First-principles data

At the r²SCAN level, Y7Zn2Te2 in Imm2, orthorhombic shows a principal component of the electric field gradient at the zinc site of -0.60 ×10²¹ V/m², a Zn-site field-gradient asymmetry parameter of 0.28, an abs(C_Q) for Zn of 1.78 MHz and a highest-frequency Zn NQR line of 0.525 MHz.
According to r²SCAN, Zr2Ni2AlBi in I-42d, tetragonal (remark: signs depend on the cell's orientation) has a piezoelectric matrix element d14 (strain-charge form) of -0.9 pC/N and a piezoelectric matrix element d36 (strain-charge form) of -0.2 pC/N.
According to r²SCAN+U, LiSr4Mo3O12 in Im-3m has a Mo local moment of 0.50 Bohr magnetons.
At the r²SCAN level, Y2SiO4S in Pbcm, orthorhombic shows a hole Fröhlich coupling constant of 3.45, a binding energy of the hole polaron of 194 meV and a mean longitudinal optical phonon energy of 53 meV.